Simulation summary

r²SCAN predicts that hexagonal WC (biaxially strained by +3% in the (0001) plane) has a resistivity times mean free path, ρλ (in the basal plane) of 23.24 10⁻¹⁶ Ω m², a resistivity times mean free path, ρλ (along c) of 40.15 10⁻¹⁶ Ω m², an energy relative to the unstrained cell of 49.88 meV/atom and a mean in-plane stress, positive in tension of 23.91 GPa.
PBEsol gives W (biaxially strained by -2% in the (001) plane) a resistivity times mean free path, ρλ (in the basal plane) of 7.244 10⁻¹⁶ Ω m², a resistivity times mean free path, ρλ (along c) of 7.460 10⁻¹⁶ Ω m², an energy relative to the unstrained cell of 23.94 meV/atom and a mean in-plane stress, positive in tension of -12.88 GPa.
r²SCAN predicts that rock-salt ZrN (Fm3̄m) (+3.6% biaxial (001) strain at constant perpendicular cell length) has a resistivity times mean free path, ρλ (in the basal plane) of 7.276 10⁻¹⁶ Ω m², a resistivity times mean free path, ρλ (along c) of 6.773 10⁻¹⁶ Ω m², an energy relative to the unstrained cell of 57.08 meV/atom and a mean in-plane stress, positive in tension of 18.91 GPa.
PBEsol predicts that LiAg (P6̄m2) (at the lattice parameters of LiPt) has a resistivity times mean free path, ρλ (in the basal plane) of 7.656 10⁻¹⁶ Ω m² and a resistivity times mean free path, ρλ (along c) of 9.860 10⁻¹⁶ Ω m².
PBEsol predicts that HfTi2C3 (P-3m1) has a resistivity times mean free path, ρλ (in the basal plane) of 25.67 10⁻¹⁶ Ω m², a resistivity times mean free path, ρλ (along c) of 21.58 10⁻¹⁶ Ω m², a Poisson's ratio (Hill average) of 0.211, a longitudinal speed of sound in a polycrystal of 7.913 km/s, a transverse speed of sound in a polycrystal of 4.788 km/s and an elastic Debye temperature of 715.3 K.
PBE predicts that V (Im-3m) (-0.5% biaxial strain in the (001) plane) has a resistivity times mean free path, ρλ (in the basal plane) of 3.470 10⁻¹⁶ Ω m², a resistivity times mean free path, ρλ (along c) of 3.505 10⁻¹⁶ Ω m², an energy relative to the unstrained cell of 0.455 meV/atom and a mean in-plane stress, positive in tension of -1.159 GPa.
r²SCAN gives AlCu (R3̄m) a resistivity times mean free path, ρλ (in the basal plane) of 7.075 10⁻¹⁶ Ω m² and a resistivity times mean free path, ρλ (along c) of 10.68 10⁻¹⁶ Ω m².
PBE predicts that Al (-1% [001] uniaxial strain) has a resistivity times mean free path, ρλ (in the basal plane) of 5.047 10⁻¹⁶ Ω m², a resistivity times mean free path, ρλ (along c) of 5.145 10⁻¹⁶ Ω m², an energy relative to the unstrained cell of 0.715 meV/atom and a uniaxial stress, positive in tension of -1.277 GPa.
r²SCAN predicts that MoP (P6̄m2) (pressure: 6 GPa) has a resistivity times mean free path, ρλ (in the basal plane) of 12.83 10⁻¹⁶ Ω m² and a resistivity times mean free path, ρλ (along c) of 9.065 10⁻¹⁶ Ω m².
PBEsol predicts that Zr2HfN3 (P-3m1) has a resistivity times mean free path, ρλ (in the basal plane) of 6.939 10⁻¹⁶ Ω m², a resistivity times mean free path, ρλ (along c) of 7.763 10⁻¹⁶ Ω m², a Poisson's ratio (Hill average) of 0.249, a longitudinal speed of sound in a polycrystal of 7.180 km/s, a transverse speed of sound in a polycrystal of 4.150 km/s and an elastic Debye temperature of 604.8 K.
r²SCAN gives TaVWC₂ (R3m) a resistivity times mean free path, ρλ (in the basal plane) of 8.942 10⁻¹⁶ Ω m², a resistivity times mean free path, ρλ (along c) of 6.418 10⁻¹⁶ Ω m², a Poisson's ratio (Hill average) of 0.278, a longitudinal speed of sound in a polycrystal of 6.290 km/s, a transverse speed of sound in a polycrystal of 3.490 km/s and an elastic Debye temperature of 513.6 K.
BLYP gives IrAg (P-6m2) (on the lattice of IrCu) a resistivity times mean free path, ρλ (in the basal plane) of 5.903 10⁻¹⁶ Ω m² and a resistivity times mean free path, ρλ (along c) of 5.685 10⁻¹⁶ Ω m².
r²SCAN predicts that CoNiSi₂ (P4/mmm) has a resistivity times mean free path, ρλ (in the basal plane) of 8.672 10⁻¹⁶ Ω m² and a resistivity times mean free path, ρλ (along c) of 11.62 10⁻¹⁶ Ω m².
LDA predicts that TiWN (P3m1) has a resistivity times mean free path, ρλ (in the basal plane) of 10.47 10⁻¹⁶ Ω m² and a resistivity times mean free path, ρλ (along c) of 9.461 10⁻¹⁶ Ω m².
r²SCAN gives Mo2TaC2N (P-3m1) a resistivity times mean free path, ρλ (in the basal plane) of 6.398 10⁻¹⁶ Ω m², a resistivity times mean free path, ρλ (along c) of 15.93 10⁻¹⁶ Ω m², a Poisson's ratio (Hill average) of 0.306, a longitudinal speed of sound in a polycrystal of 7.041 km/s, a transverse speed of sound in a polycrystal of 3.719 km/s and an elastic Debye temperature of 564.2 K.
r²SCAN predicts that TiCoIr₂ (P4mm) has a resistivity times mean free path, ρλ (in the basal plane) of 8.332 10⁻¹⁶ Ω m² and a resistivity times mean free path, ρλ (along c) of 15.22 10⁻¹⁶ Ω m².
PBEsol predicts that Cu (biaxially strained by +1.6% in the (001) plane) has a resistivity times mean free path, ρλ (in the basal plane) of 6.537 10⁻¹⁶ Ω m², a resistivity times mean free path, ρλ (along c) of 6.634 10⁻¹⁶ Ω m² and a mean in-plane stress, positive in tension of 1.648 GPa.
PBEsol gives PdTe₂ (P3̄m1) (+2.4% biaxial (0001) strain at constant perpendicular cell length) a resistivity times mean free path, ρλ (in the basal plane) of 13.08 10⁻¹⁶ Ω m², a resistivity times mean free path, ρλ (along c) of 16.03 10⁻¹⁶ Ω m², an energy relative to the unstrained cell of 14.61 meV/atom and a mean in-plane stress, positive in tension of 3.869 GPa.
r²SCAN gives NbWCN (P3m1) a resistivity times mean free path, ρλ (in the basal plane) of 21.12 10⁻¹⁶ Ω m² and a resistivity times mean free path, ρλ (along c) of 22.09 10⁻¹⁶ Ω m².
r²SCAN predicts that rock-salt LaS (biaxially strained by +2% in the (001) plane) has a resistivity times mean free path, ρλ (in the basal plane) of 12.11 10⁻¹⁶ Ω m², a resistivity times mean free path, ρλ (along c) of 10.92 10⁻¹⁶ Ω m², an energy relative to the unstrained cell of 13.25 meV/atom and a mean in-plane stress, positive in tension of 3.894 GPa.
PBEsol predicts that EuGe2-type CaSi2 (P-3m1) has a resistivity times mean free path, ρλ (in the basal plane) of 26.02 10⁻¹⁶ Ω m², a resistivity times mean free path, ρλ (along c) of 46.57 10⁻¹⁶ Ω m² and an energy relative to the R-3m structure of 6.52 meV/atom.
PBEsol predicts that beta-Sn (I41/amd) (at 6 GPa) has a resistivity times mean free path, ρλ (in the basal plane) of 7.463 10⁻¹⁶ Ω m² and a resistivity times mean free path, ρλ (along c) of 8.643 10⁻¹⁶ Ω m².
PBEsol predicts that Hf2TaC2N (P-3m1) has a resistivity times mean free path, ρλ (in the basal plane) of 10.07 10⁻¹⁶ Ω m², a resistivity times mean free path, ρλ (along c) of 16.47 10⁻¹⁶ Ω m², a Poisson's ratio (Hill average) of 0.216, a longitudinal speed of sound in a polycrystal of 6.350 km/s, a transverse speed of sound in a polycrystal of 3.824 km/s and an elastic Debye temperature of 557.5 K.
revPBE gives Ca2N (R-3m) (-1.5% biaxial strain in the (0001) plane) a resistivity times mean free path, ρλ (in the basal plane) of 22.21 10⁻¹⁶ Ω m², a resistivity times mean free path, ρλ (along c) of 294.9 10⁻¹⁶ Ω m², an energy relative to the unstrained cell of 4.548 meV/atom and a mean in-plane stress, positive in tension of -2.077 GPa.